First-principles data

Task: estimate the r2SCAN+rVV10 result for monoclinic Sc4Bi3Sb (P2/c).
Answer: worst-axis ρ0λ 56.0 ×10⁻¹⁶ Ω m²

Q: What does r²SCAN give for tetragonal Sr2Ni4SnAs3 (P-4m2)?
A: The worst-axis ρ0λ is 24.4 ×10⁻¹⁶ Ω m².

Q: What does r²SCAN give for hexagonal CaAuGa (P-6m2)?
A: The worst-axis ρ0λ is 12.8 ×10⁻¹⁶ Ω m².

Q: What does r²SCAN give for Sr2PtAu3In4 (P-4m2)?
A: The worst-axis ρ0λ is 32.9 ×10⁻¹⁶ Ω m².

Q: What does r²SCAN give for orthorhombic Ba2CaPd (Pnna)?
A: The worst-axis ρ0λ is 113 ×10⁻¹⁶ Ω m².

Q: What does r²SCAN give for Pt2NiIn (I4/mmm)?
A: The worst-axis ρ0λ is 11.8 ×10⁻¹⁶ Ω m² and the current spin polarization is 50 %.

Q: What does r²SCAN give for ScFe4Ga8 (I4/mmm)?
A: The worst-axis ρ0λ is 22.3 ×10⁻¹⁶ Ω m² and the current spin polarization is 25 %.

Q: What does r²SCAN give for orthorhombic Ti3CoAu (Cmcm)?
A: The worst-axis ρ0λ is 32.0 ×10⁻¹⁶ Ω m² and the current spin polarization is 0.0 %.

Task: estimate the r²SCAN result for orthorhombic Pd6Cu5As (Immm).
Answer: worst-axis ρ0λ 18.8 ×10⁻¹⁶ Ω m²

Q: What does r²SCAN give for rhombohedral Pd2AgAu (R3m)?
A: The worst-axis ρ0λ is 18.2 ×10⁻¹⁶ Ω m².

Task: estimate the r²SCAN result for monoclinic Pd8Au2Te (C2/m).
Answer: worst-axis ρ0λ 15.9 ×10⁻¹⁶ Ω m²

Q: What does r²SCAN give for tetragonal Zr2Ru5InB2 (P4/mbm)?
A: The worst-axis ρ0λ is 21.6 ×10⁻¹⁶ Ω m².

Q: What does r²SCAN give for orthorhombic HoCoSi2 (Cmcm)?
A: The worst-axis ρ0λ is 33.8 ×10⁻¹⁶ Ω m².

Task: estimate the r²SCAN result for hexagonal CrCoGe (P6_3/mmc).
Answer: worst-axis ρ0λ 11.1 ×10⁻¹⁶ Ω m²

Task: estimate the r²SCAN result for hexagonal Zr3Ti2Ga3 (P6_3/mcm).
Answer: worst-axis ρ0λ 34.3 ×10⁻¹⁶ Ω m² and current spin polarization -18 %

Q: What does r²SCAN give for tetragonal Ba4Ag2Zn (I4/mmm)?
A: The worst-axis ρ0λ is 16.9 ×10⁻¹⁶ Ω m².

Q: What does r²SCAN give for orthorhombic MgCoIn (Pmmm)?
A: The worst-axis ρ0λ is 140 ×10⁻¹⁶ Ω m².

Q: What does r²SCAN give for Sr2Zn (Pnma)?
A: The worst-axis ρ0λ is 58.5 ×10⁻¹⁶ Ω m² and the current spin polarization is -13 %.

Q: What does r²SCAN give for tetragonal Ba2LaNb5O15 (P4/mbm)?
A: The worst-axis ρ0λ is 88.2 ×10⁻¹⁶ Ω m².

Q: What does r²SCAN give for tetragonal MgZrTi2N (P4/mmm)?
A: The worst-axis ρ0λ is 17.7 ×10⁻¹⁶ Ω m².

Q: What does r²SCAN give for monoclinic Y6CN2S2 (C2/m)?
A: The worst-axis ρ0λ is 36.2 ×10⁻¹⁶ Ω m².

Q: What does r²SCAN give for orthorhombic Ag2In3Ga9 (Immm)?
A: The worst-axis ρ0λ is 16.4 ×10⁻¹⁶ Ω m².

Q: What does r²SCAN give for orthorhombic dicobalt arsenide (Amm2)?
A: The worst-axis ρ0λ is 74.0 ×10⁻¹⁶ Ω m².

Task: estimate the r²SCAN result for hexagonal Mg2AuAl3 (P6_3/mmc).
Answer: worst-axis ρ0λ 28.0 ×10⁻¹⁶ Ω m²